FeVSbO6 in P42nm, 300 K; r2SCAN+U; median mean free path of heat carriers 51 nm; median group velocity of heat-carrying phonons 4.0 km/s; τ_median of heat-conducting phonons 9.0 ps
X2-scandium oxyorthosilicate, 600 K; r2SCAN; median mean free path of heat carriers 8.7 nm; median group velocity of heat-carrying phonons 4.0 km/s; τ_median of heat-conducting phonons 2.2 ps
BaGd2PdO5 in P4/mbm, 600 K; r2SCAN; median mean free path of heat carriers 3.7 nm; median group velocity of heat-carrying phonons 2.4 km/s; τ_median of heat-conducting phonons 1.9 ps
Ba2SrS3 in P-3m1, 300 K; r2SCAN+rVV10; median mean free path of heat carriers 57 nm; median group velocity of heat-carrying phonons 2.2 km/s; τ_median of heat-conducting phonons 24 ps
nickel stannate in R3c, 300 K; r2SCAN+U; median mean free path of heat carriers 130 nm; median group velocity of heat-carrying phonons 3.4 km/s; τ_median of heat-conducting phonons 29 ps
Mg2NiO3 in P-3m1, 600 K; r2SCAN+U; median mean free path of heat carriers 11 nm; median group velocity of heat-carrying phonons 4.6 km/s; τ_median of heat-conducting phonons 2.5 ps
Mg6MnS8 in Fm-3m, 300 K; r2SCAN; median mean free path of heat carriers 22 nm; median group velocity of heat-carrying phonons 3.5 km/s; τ_median of heat-conducting phonons 6.0 ps
Ba3Sc2O5Te in P4/mmm, 600 K; r2SCAN; median mean free path of heat carriers 6.3 nm; median group velocity of heat-carrying phonons 2.5 km/s; τ_median of heat-conducting phonons 3.8 ps
Na2GeS3 in P21/c, 300 K; r2SCAN; median mean free path of heat carriers 14 nm; median group velocity of heat-carrying phonons 2.1 km/s; τ_median of heat-conducting phonons 6.2 ps
monoclinic germanium arsenide, 600 K; r2SCAN+rVV10; median mean free path of heat carriers 43 nm; median group velocity of heat-carrying phonons 2.1 km/s; τ_median of heat-conducting phonons 19 ps
gallium(III) sulfide in Cm, 300 K; r2SCAN+rVV10; median mean free path of heat carriers 59 nm; median group velocity of heat-carrying phonons 2.2 km/s; τ_median of heat-conducting phonons 24 ps
ordered In0.75Al1.25O3 in Ia-3d, 600 K; r2SCAN; median mean free path of heat carriers 11 nm; median group velocity of heat-carrying phonons 3.6 km/s; τ_median of heat-conducting phonons 2.8 ps
V3B4 in Immm, 300 K; r2SCAN; median mean free path of heat carriers 330 nm; median group velocity of heat-carrying phonons 6.0 km/s; τ_median of heat-conducting phonons 51 ps
BaAl4O7 in C2/c, 300 K; r2SCAN; median mean free path of heat carriers 47 nm; median group velocity of heat-carrying phonons 3.0 km/s; τ_median of heat-conducting phonons 16 ps
CrThS3 in Pnma, 300 K; r2SCAN; median mean free path of heat carriers 18 nm; median group velocity of heat-carrying phonons 2.1 km/s; τ_median of heat-conducting phonons 9.4 ps
Lu2CdS4 in Fd-3m, 600 K; r2SCAN; median mean free path of heat carriers 74 nm; median group velocity of heat-carrying phonons 2.0 km/s; τ_median of heat-conducting phonons 33 ps
Be2GeSiAs4 in I-4, 600 K; r2SCAN; median mean free path of heat carriers 180 nm; median group velocity of heat-carrying phonons 3.0 km/s; τ_median of heat-conducting phonons 46 ps
CaZn7O8 in P3m1, at 300 K; r2SCAN; median mean free path of heat carriers 36 nm; median group velocity of heat-carrying phonons 2.5 km/s; τ_median of heat-conducting phonons 16 ps
Ba2InOsO6 in Fm-3m, 600 K; r2SCAN; median mean free path of heat carriers 7.9 nm; median group velocity of heat-carrying phonons 2.9 km/s; τ_median of heat-conducting phonons 3.5 ps
Ag3VSe2S2 in Cmm2, at 300 K; r2SCAN+rVV10; median mean free path of heat carriers 33 nm; median group velocity of heat-carrying phonons 1.5 km/s; τ_median of heat-conducting phonons 21 ps
Sr2Mn3(HPO4)2(PO4)2 in P21/c, 300 K; r2SCAN+U; median mean free path of heat carriers 6.9 nm; median group velocity of heat-carrying phonons 2.6 km/s; τ_median of heat-conducting phonons 2.5 ps
gallium niobate in C2/m, 300 K; r2SCAN; median mean free path of heat carriers 47 nm; median group velocity of heat-carrying phonons 3.3 km/s; τ_median of heat-conducting phonons 12 ps
Ca2Zn2P3 in C2/m, 600 K; r2SCAN; median mean free path of heat carriers 15 nm; median group velocity of heat-carrying phonons 3.0 km/s; τ_median of heat-conducting phonons 4.4 ps
Tl6TeO12 in R-3, 600 K; r2SCAN; median mean free path of heat carriers 22 nm; median group velocity of heat-carrying phonons 2.0 km/s; τ_median of heat-conducting phonons 7.2 ps